Simulation summary

| formula | symmetry | system | method | conduction band minimum below the vacuum level [eV] |
|---|---|---|---|---|
| LuCuO2(11-20) surface | #194 | LuCuO2 termination above LuCuO2, from the bulk band edges | DFT-HSE06 | 1.03 |